First-principles data

formula  space group  method  remark  total spin moment [μB/formula unit]
orthorhombic LiGaSn2O6  No. 34  r2SCAN+rVV10  -  0.00
trigonal VSnSSe3  No. 156  LDA  another spin order may be lower  1.09